r2SCAN predicts that La2AgZn6 (Fm-3m) has a La-site Vzz of 0.00 ×10²¹ V/m², an Ag-site Vzz of 0.00 ×10²¹ V/m², a Zn-site Vzz of -0.79 ×10²¹ V/m², a (Vxx − Vyy)/Vzz at the Zn site of 0.00, an unsigned quadrupole coupling constant (QCC) of Zn of 2.35 MHz and a highest zero-field quadrupole resonance frequency of the Zn nuclei of 0.704 MHz.
r2SCAN+rVV10 predicts that YInSe3 (R3m) has a calculated bandgap in the monolayer limit of 0.77 eV.